Calculated properties

Within r²SCAN+rVV10, HgCdO₂ (111̄) (C2/m) with an Au (110) (Fm3̄m) overlayer is found to have a minimum atom–atom distance between film and substrate of 2.29 Å and an interface dipole of 0.529 eV.
Within r²SCAN+rVV10, BaZrN₂ (001) (P4/nmm) with a ThSe (100) (Fm3̄m) overlayer is found to have a minimum atom–atom distance between film and substrate of 2.42 Å and an interface dipole of 2.49 eV.
Within r²SCAN+rVV10, CuAlO₂ (112̄0) (P6₃/mmc) with a PtCoO₂ (0001) (R3̄m) overlayer is found to have a minimum atom–atom distance between film and substrate of 2.11 Å and an interface dipole of 1.32 eV.
Within r²SCAN+rVV10, GaP (110) (F4̄3m) with a BaPd (010) (Cmcm) overlayer is found to have a minimum atom–atom distance between film and substrate of 2.32 Å and an interface dipole of -2.55 eV.
Fm-3m NbC(100) on I41md NbP(001) was studied in r²SCAN+rVV10, where its minimum atom–atom distance between film and substrate equals 2.28 Å.
Within r²SCAN+rVV10, BiAlO₃ (112̄0) (R3c) with a Rb₃AuO (110) (Pm3̄m) overlayer is found to have a minimum atom–atom distance between film and substrate of 2.08 Å.
CaO (100) (Fm3̄m) with a LuPd (100) (Pm3̄m) overlayer was studied in r²SCAN+rVV10, where its minimum atom–atom distance between film and substrate equals 2.35 Å and its interface dipole equals 3.72 eV.
I4/mmm In(101) on Fd-3m Ge(100) was studied in r²SCAN+rVV10, where its minimum atom–atom distance between film and substrate equals 2.73 Å and its interface dipole equals -0.414 eV.
CaS (100) (Fm3̄m) with a Co (100) (Fm3̄m) overlayer was studied in r²SCAN+rVV10, where its minimum atom–atom distance between film and substrate equals 2.39 Å and its interface dipole equals 1.67 eV.
Within r²SCAN+rVV10, P6422 TaSi2(10-10) on I-42d AgInS2(110) is found to have a minimum atom–atom distance between film and substrate of 2.29 Å and an interface dipole of -1.34 eV.
Within r²SCAN+rVV10, GeO₂ (110) (P4₂/mnm) with a Zr (0001) (P6₃/mmc) overlayer is found to have a minimum atom–atom distance between film and substrate of 2.20 Å and an interface dipole of -1.12 eV.
Within r²SCAN+rVV10, Fm-3m Al(111) on R-3m RbSmO2(10-14), fit 4 is found to have a minimum atom–atom distance between film and substrate of 1.80 Å and an interface dipole of 2.84 eV.
Within r²SCAN+rVV10, CuGaSe₂ (110) (I4̄2d) with a Pb₂ZrTiO₆ (100) (I4mm) [perovskite (110)] overlayer is found to have a minimum atom–atom distance between film and substrate of 1.85 Å and an interface dipole of -2.17 eV.
PbF₂ (111) (Fm3̄m) with a Sr (0001) (P6₃/mmc) overlayer was studied in r²SCAN+rVV10, where its minimum atom–atom distance between film and substrate equals 2.33 Å and its interface dipole equals -0.107 eV.
Within r²SCAN+rVV10, CaNb₂O₄ (010) (Pbcm) with a Ca (110) (Fm3̄m) overlayer, fit 2 is found to have a minimum atom–atom distance between film and substrate of 2.23 Å and an interface dipole of 1.42 eV.
GaN (110) (F4̄3m) with a Pd₃S (110) (Cmcm) overlayer was studied in r²SCAN+rVV10, where its minimum atom–atom distance between film and substrate equals 2.10 Å and its interface dipole equals 0.02 eV.